Computed values

| compound | symmetry | system | functional | remark | result |
|---|---|---|---|---|---|
| Ga5P3Te3 | Pmm2 | at 600 K | r2SCAN+rVV10 | - | median velocity of phonons carrying heat along the worst-conducting direction 1.4 km/s; median relaxation time of heat-carrying phonons along the lowest-κ direction 18 ps |
| tetragonal CdLaCuGa2 | No. 119 | - | PBEsol | without LO-TO splitting | ω_max(Γ) 226 cm⁻¹ |
| (101) tetragonal Sr2Ca2P2O surface | No. 139 | outermost layer Sr, subsurface P, from the bulk band edges | HSE06 | - | surface electron affinity χ 1.01 eV |
| monoclinic C6H14Cl2Na2O9S2 | No. 15 | - | r2SCAN+rVV10 | - | formation energy from the elements -0.84 eV per atom |
| trigonal Tl3HgZn2F9 | No. 164 | - | r2SCAN | - | Tl 6s orbital occupancy per atom 1.9; occupied Tl 6s band center relative to the valence band maximum -1.88 eV; Tl 6p orbital occupancy per atom 0.5; occupied Tl 6p band center relative to the valence band maximum -3.05 eV; Hg 5d orbital occupancy per atom 9.9; occupied Hg 5d band center relative to the valence band maximum -4.22 eV |
| YScNi2Al | Imm2 | - | r2SCAN | - | principal EFG component Vzz at the Ni site 4.95 ×10²¹ V/m²; electric field gradient asymmetry η at the nickel nucleus 0.04; size of the Ni NMR quadrupolar coupling CQ 19.4 MHz; frequency of the uppermost Ni NQR line 9.70 MHz; principal EFG component Vzz at the Al site 2.36 ×10²¹ V/m²; electric field gradient asymmetry η at the aluminum nucleus 0.58 |
| rhombohedral Sr3TaVO8 | No. 160 | using the Sr3VAsO8 cell parameters | HISS | - | calculated lowest direct band-gap energy E_dir 6.475 eV |
| (1-10) triclinic Ag2F5 surface | No. 2 | outermost layer F, subsurface F and Ag2F2, from the bulk band edges | HSE06 | - | surface ionization potential 9.10 eV |